Computed values

## CsRb2VF7 in P4/mbm
PBE+U results
unit cell volume: 429.4 Å³
number of atoms in the cell: 22
volume per atom: 19.52 Å³

## HfGeSi2O8 in P2_1, monoclinic
DFT-PBEsol results
cell volume V (Z = 2): 432.9 Å³

## CeSn in I41/amd
hybrid DFT (HSE06) results
remark: doubtful: the run may have ended in a false, metastable or unconverged electronic or spin state
volume of the unit cell (8 atoms): 230.8 Å³

## Li2AlGaC2 in P-4m2
r2SCAN+D3(BJ) results
cell volume: 59.65 Å³
number of formula units Z: 1

## ordered Hf0.75Ti0.25N in Imm2, orthorhombic
PET-OMat-S (machine-learned potential) results
unit cell volume: 179.5 Å³
number of atoms in the cell: 16
volume per atom: 11.22 Å³

## L11 PdPt in R-3m, rhombohedral
EAM (force field) results
cell volume (hexagonal axes): 88.36 Å³
number of atoms in the cell: 6

## Ta3Nb2O11Cl2 in Amm2
r2SCAN+D4 results
unit cell volume: 563.0 Å³
number of formula units Z: 2

## BaAg2O2 in I41/amd
r2SCAN+rVV10 results
unit cell volume (Z = 4): 362.2 Å³

## palladium diarsenide in C2/c, monoclinic
DFT (r2SCAN) results
unit-cell volume: 239.1 Å³
number of atoms in the cell: 12

## Ti6BP2 in P-62m, hexagonal
DFT (r2SCAN) results
cell volume: 125.7 Å³
number of atoms in the cell: 9

## calcium scandium oxide in Cmcm, orthorhombic
DFT-PBE results
volume of the unit cell: 338.2 Å³
number of formula units Z: 4
volume per atom: 12.08 Å³

## PtIn in P6/mmm, hexagonal
DFT (r2SCAN) results
volume of the unit cell: 123.1 Å³
number of formula units Z: 3